Calculated properties

AlGeSe [R-3m]
functional: r2SCAN+rVV10
cell volume (hexagonal axes, Z = 6): 435.2 Å³

double perovskite Ba2YBiO6 [Fm-3m]
functional: r²SCAN
cell volume (40 atoms): 636.8 Å³
volume per atom: 15.92 Å³

WVS2Te2 [P-6m2]
functional: PBE+D3(BJ)
cell volume (6 atoms): 120.9 Å³
volume per atom: 20.14 Å³

Ba2BiSbO6 [C2/m]
functional: r²SCAN
cell volume: 314.4 Å³
number of formula units Z: 2
volume per atom: 15.72 Å³

Lu2O3 [Pbcn]
functional: r²SCAN
cell volume (20 atoms): 263.0 Å³
volume per atom: 13.15 Å³

Ba2Zr11ZnAl2Bi2 [I4/mmm]
functional: r²SCAN
cell volume (Z = 2): 905.4 Å³

V2ZrSi2 [I4/mmm]
functional: PBE
cell volume (10 atoms): 154.2 Å³

Rb2MnGeS4 [I-42m]
functional: SevenNet-l3i5 (machine-learned potential)
cell volume (16 atoms): 432.3 Å³